Within r²SCAN, ScAl(BO₃)₂ in R-3 is found to have a κL along a at 300 K (BTE, r2SCAN) of 22.80 W/(m K), a lattice thermal conductivity along the b axis at 300 K (BTE, r2SCAN) of 22.80 W/(m K), a κL,c(300 K) from DFT (r2SCAN) + phonon BTE of 19.77 W/(m K), a Λ50 at 300 K (phonon BTE, r2SCAN) of 44.8 nm, an average LTC at 300 K excluding isotope scattering, from r2SCAN Boltzmann transport calculations of 21.98 W/(m K) and a r2SCAN BTE 4ph share of heat-carrying phonon scattering at T = 300 K of 3.0 %.

chalcopyrite AgGaSe₂ in I-42d was studied in r²SCAN+rVV10, where its κL along a at 300 K (BTE, r2SCAN) equals 0.70 W/(m K), its lattice thermal conductivity along the b axis at 300 K (BTE, r2SCAN) equals 0.70 W/(m K), its κL,c(300 K) from DFT (r2SCAN) + phonon BTE equals 0.62 W/(m K), its Λ50 at 300 K (phonon BTE, r2SCAN) equals 3.9 nm, its average LTC at 300 K excluding isotope scattering, from r2SCAN Boltzmann transport calculations equals 0.68 W/(m K) and its r2SCAN BTE 4ph share of heat-carrying phonon scattering at T = 300 K equals 35.0 %. In experiments on it, the thermal conductivity is 1.1 W/(m K) (single crystal, in the basal plane) and the thermal conductivity is 1 W/(m K) (single crystal, along c).

MgAl₂SiP₄ in Pmc2₁ was studied in r²SCAN+rVV10, where its κL along a at 300 K (BTE, r2SCAN) equals 30.03 W/(m K), its lattice thermal conductivity along the b axis at 300 K (BTE, r2SCAN) equals 29.45 W/(m K), its κL,c(300 K) from DFT (r2SCAN) + phonon BTE equals 28.04 W/(m K), its Λ50 at 300 K (phonon BTE, r2SCAN) equals 320.1 nm, its average LTC at 300 K excluding isotope scattering, from r2SCAN Boltzmann transport calculations equals 29.75 W/(m K) and its r2SCAN BTE 4ph share of heat-carrying phonon scattering at T = 300 K equals 6.6 %.

BaTiTeO₆ in P312 was studied in r²SCAN, where its κL along a at 300 K (BTE, r2SCAN) equals 5.87 W/(m K), its lattice thermal conductivity along the b axis at 300 K (BTE, r2SCAN) equals 5.87 W/(m K), its κL,c(300 K) from DFT (r2SCAN) + phonon BTE equals 3.42 W/(m K), its Λ50 at 300 K (phonon BTE, r2SCAN) equals 24.0 nm, its average LTC at 300 K excluding isotope scattering, from r2SCAN Boltzmann transport calculations equals 5.09 W/(m K) and its r2SCAN BTE 4ph share of heat-carrying phonon scattering at T = 300 K equals 7.1 %.